ThPtSb in P63mc by r2SCAN => magnetic moment per atom 0.0 μB per atom
Rh$_2$FeMnTe$_2$ in P$\bar{4}$m2 by r2SCAN => magnetic moment per atom 1.5 μB per atom